Calculated properties

When C3H3F3NNaO3S (space group Pnma) is calculated with DFT-HSE06, the calculated monolayer energy gap is 7.03 eV.